Calculated properties

We ran DFT-PBE on Ag2O (silver(I) oxide) (P42/mmc) and found that its magnetic moment is 0.00 μB/formula unit.